DFT results

## KLi2Au3P2 [R-3m, no. 166]
AM05 results
conventional cell volume (hexagonal axes): 501.7 Å³
number of atoms in the cell: 24

## RhIr [P4/mmm]
DFT (r2SCAN) results
conventional cell volume (Z = 1): 27.90 Å³

## VBO4 [I-4, no. 82]
DFT (PBEsol) results
conventional cell volume (12 atoms): 179.9 Å³

## CuAu-ordered InGaP2 [P-4m2]
DFT (PBE) results
conventional cell volume: 94.19 Å³
number of formula units Z: 1
volume per atom: 23.55 Å³

## Ba4Sn2SeS7 [P1]
GAM results
conventional cell volume: 453.8 Å³
number of formula units Z: 1
volume per atom: 32.41 Å³

## Sn3Si [P3m1, no. 156]
DFT (PBEsol) results
conventional cell volume: 245.2 Å³
number of formula units Z: 2
volume per atom: 30.66 Å³

## Hf3ZrAu4Al4 [Imm2]
MACE-MPA-0 (machine-learned potential) results
conventional cell volume: 440.0 Å³
number of formula units Z: 2
volume per atom: 18.33 Å³

## Cu2AlBS4 [I-4]
DFT (r2SCAN) results
conventional cell volume (Z = 2): 258.4 Å³

## KRaBaPt [P3m1, no. 156]
DFT (r2SCAN) results
conventional cell volume: 218.0 Å³
number of atoms in the cell: 4
volume per atom: 54.51 Å³

## Sr3In2P4 [Pnnm, no. 58]
r²SCAN+rVV10 results
conventional cell volume: 479.5 Å³
number of atoms in the cell: 18

## Sc2Ni4SiGeC2 [Amm2, no. 38]
r²SCAN+rVV10 results
conventional cell volume: 247.1 Å³
number of atoms in the cell: 20

## Ta3ReS8 [P-6m2]
rev-vdW-DF2 results
conventional cell volume (Z = 1): 227.9 Å³

## NbPt2S4Te2 [C2/m, no. 12]
r²SCAN+D3(BJ) results
conventional cell volume: 401.2 Å³
number of formula units Z: 2
volume per atom: 22.29 Å³

## CaBiO2Cl [P21/m]
DFT (r2SCAN) results
conventional cell volume (Z = 2): 198.0 Å³

## WAg [Cmmm, no. 65]
DFT-LDA results
conventional cell volume (4 atoms): 62.43 Å³

## monoclinic Gd2MoO6
r²SCANh results
conventional cell volume: 948.2 Å³
number of atoms in the cell: 72

## Rb7Pd4O8 [C2/m, no. 12]
DFT (r2SCAN) results
conventional cell volume (38 atoms): 731.9 Å³

## inverse perovskite Ba3PbO [Pm-3m]
revPBE+D3(BJ) results
conventional cell volume: 164.3 Å³
number of atoms in the cell: 5

## Ga7C [P-1, no. 2]
DFT (r2SCAN) results
conventional cell volume: 1505 Å³
number of formula units Z: 10

## BiSnBr2 [P-3m1, no. 164]
vdW-DF-cx results
conventional cell volume: 275.6 Å³
number of atoms in the cell: 8

## alpha-NiS [P63/mmc]
DFT-LDA results
conventional cell volume: 49.56 Å³
number of atoms in the cell: 4

## A15 V3Ir
MS0 results
conventional cell volume (Z = 2): 106.4 Å³
volume per atom: 13.30 Å³

## Ba2TiS4 [Pnma, no. 62]
r²SCAN+rVV10 results
conventional cell volume (28 atoms): 763.0 Å³

## La6BO6N3 [Cmcm]
DFT (r2SCAN) results
conventional cell volume: 1007 Å³
number of formula units Z: 4
volume per atom: 15.74 Å³

## brookite titanium dioxide [Pbca, no. 61]
DFT (PBE) results
conventional cell volume (Z = 8): 264.1 Å³
volume per atom: 11.00 Å³

## BaYb2SiO5 [I4/mcm, no. 140]
DFT (r2SCAN) results
conventional cell volume: 488.2 Å³
number of atoms in the cell: 36

## BaCaAg2Zn2 [P-3m1, no. 164]
DFT (r2SCAN) results
conventional cell volume: 153.0 Å³
number of formula units Z: 1

## B20 PtAl [P213]
DFT (PBE) results
conventional cell volume: 118.8 Å³
number of formula units Z: 4

## V5Al2C3 [R-3m]
hybrid DFT (HSE06) results
conventional cell volume (hexagonal axes): 330.3 Å³
number of atoms in the cell: 30

## tetragonal platinum(II) oxide
DFT (r2SCAN) results
conventional cell volume (Z = 2): 51.52 Å³

## cesium dihydrogen phosphate [P21/m, no. 11]
r²SCAN+rVV10 results
conventional cell volume: 223.2 Å³
number of atoms in the cell: 16

## Ca2AuMg [P4/mmm, no. 123]
hybrid DFT (HSE06) results
conventional cell volume (4 atoms): 108.6 Å³